orthorhombic Mg₂ZnSe₂S (Cmc2₁), N substitutional on Se by DD-RSH-CAM (remark: further charges may be stable) → (0/+) charge transition level above the VBM 0.37 eV, (0/+) charge transition level below the CBM 4.02 eV, (-/0) charge transition level above the VBM 1.26 eV, (-/0) charge transition level below the CBM 3.13 eV
In7GaO12 (C2/c), Mg on Ga's site by r2SCAN with HSE06 band edges → (-/0) charge transition level above the VBM 0.87 eV, (-/0) charge transition level below the CBM 1.79 eV
4H-ZnS (P6₃mc), antisite S on the Zn sublattice, 2b position, fractional coordinates 1/3, 2/3, 0.25 by DD-RSH-CAM → (2-/-) charge transition level above the VBM 2.85 eV, (2-/-) charge transition level below the CBM 1.28 eV
monoclinic CaMg(AsO₄)F (C2/c), Mn substitutional on Mg by DD-RSH-CAM → (2+/3+) charge transition level above the VBM 1.15 eV, (2+/3+) charge transition level below the CBM 7.68 eV, (+/2+) charge transition level above the VBM 1.50 eV, (+/2+) charge transition level below the CBM 7.33 eV, (0/+) charge transition level above the VBM 3.62 eV, (0/+) charge transition level below the CBM 5.22 eV
rhombohedral LiNbO₂ (R3m), F substitutional on O, 3a position with (x, y, z) = (0, 0, 0.42) by HSE06 (remark: further charges may be stable) → (0/+) charge transition level above the VBM 1.39 eV, (0/+) charge transition level below the CBM 1.06 eV, (-/0) charge transition level above the VBM 1.65 eV, (-/0) charge transition level below the CBM 0.80 eV
4H-SiC, Sc–vacancy complex (Sc_{Si}–V_{Si}) by HSE06 (remark: Sc_Si–v_Si(0) can rearrange into a lower defect; the host may rearrange around Sc_Si–v_Si(0); Sc_Si–v_Si(-1) can rearrange into a lower defect; Sc_Si–v_Si can rearrange into a lower defect) → (-/0) charge transition level above the VBM 1.16 eV, (-/0) charge transition level below the CBM 1.98 eV
amorphous Hf₂Si₂N₂O₅, As substitutional on Si, arithmetic mean over sites by r2SCAN (remark: the same calculation in HSE06 failed its lab check in oxides; a learned potential made the glass) → (0/+) charge transition level above the VBM 2.18 eV, (-/0) charge transition level above the VBM 0.52 eV, (-/+) charge transition level above the VBM 1.35 eV
HoCuS2 (Pnma), interstitial Ho by r2SCAN with HSE06 band edges (remark: 4f levels left out) → (2+/3+) charge transition level above the VBM 1.66 eV, (2+/3+) charge transition level below the CBM 0.97 eV, (+/2+) charge transition level above the VBM 2.15 eV, (+/2+) charge transition level below the CBM 0.47 eV, (0/+) charge transition level above the VBM 2.37 eV, (0/+) charge transition level below the CBM 0.26 eV
Bi3InSn2Se8 (C2/m), Sb on Sn's site by r2SCAN+rVV10 with HSE06 band edges → (0/+) charge transition level above the VBM 0.65 eV, (0/+) charge transition level below the CBM 0.00 eV
hexagonal K₆Na₃GaSb₄ (P6₃/mmc), K vacancy by r2SCAN+rVV10 with HSE06 band edges (remark: further charges may be stable) → (-/0) charge transition level above the VBM 0.56 eV, (-/0) charge transition level below the CBM 0.82 eV
ZnSe, Mo substitutional on Zn by HSE06 → (+/2+) charge transition level above the VBM 0.80 eV, (+/2+) charge transition level below the CBM 1.62 eV
orthorhombic Cd₃SeS₂ (Fdd2), N substitutional on Se by HSE06 (remark: further charges may be stable) → (-/0) charge transition level above the VBM 0.43 eV, (-/0) charge transition level below the CBM 1.46 eV
Al2SiTe (I-42d), Si on Al's site by r2SCAN+rVV10 with HSE06 band edges → (-/+) charge transition level above the VBM 1.26 eV, (-/+) charge transition level below the CBM 0.32 eV
La3ONS2 (C2/m), La vacancy, site 4i at 0.2 0 0.67 by DD-RSH-CAM → (3-/2-) charge transition level above the VBM 1.94 eV, (3-/2-) charge transition level below the CBM 1.48 eV
Ca3Ti2O7 (Cmc21), F on O's site, site 8b at 0.2 0.19 0.52 by r2SCAN with HSE06 band edges → (0/+) charge transition level above the VBM 4.06 eV, (0/+) charge transition level below the CBM 0.00 eV
alphaII-VO(PO₄), vanadium self-interstitial by HSE06 (remark: further charges may be stable) → (2+/4+) charge transition level above the VBM 1.27 eV, (2+/4+) charge transition level below the CBM 1.83 eV, (0/2+) charge transition level above the VBM 1.48 eV, (0/2+) charge transition level below the CBM 1.62 eV